Simulation summary

HfAg [P4/nmm] was studied in r2SCAN, where its cell volume V equals 77.24 Å³ and its number of formula units Z equals 2.
Within r²SCAN+rVV10, Y₆RhTe₂ [P6̄2m] is found to have a cell volume V of 240.0 Å³ and a number of atoms in the cell of 9.
Within PET-OMat-S (machine-learned potential), ZrSi₅Ge₆ [C222] is found to have a cell volume V of 560.7 Å³, a number of formula units Z of 2 and a volume per atom of 23.36 Å³.
MgLa₂TiO₆ [R3̄] was studied in SevenNet-l3i5 (machine-learned potential), where its cell volume V (hexagonal axes) equals 372.9 Å³, its number of atoms in the cell equals 30 and its volume per atom equals 12.43 Å³.